Calculated properties

With HSE06, we obtain for Zr3N4 [Pnma] a magnetization M of 0.00 μB per atom.
Calculations on FeRuP [Pnma, No. 62] with r²SCAN yield a magnetization M of 0.00 μB per atom.
Calculations on TiW2CrCo8 [P3m1, No. 156] with PBEsol yield a magnetization M of 0.41 μB per atom.
Calculations on clinopyroxene CaCoSi2O6 with r²SCAN+U yield a magnetization M of 0.00 μB per atom.
Calculations on MgGaAl [I41/amd] with r²SCAN yield a magnetization M of 0.00 μB per atom.
Calculations on La12Ni6Au [Im-3, No. 204] with r²SCAN yield a magnetization M of 0.00 μB per atom.
With r²SCAN, we obtain for Li6PuO6 [R-3m, No. 166] a magnetization M of 0.00 μB per atom.
With r²SCAN+rVV10, we obtain for Rh2NiCu4 [I4/mmm, No. 139] (on the lattice of Rh2NiZn4) a magnetization M of 0.28 μB per atom.